Computed values

Sc3Rh2Pt (space group P4/mmm), (101) slab, 9.1 Å thick layer; r2SCAN; E_vac − EF 3.29 eV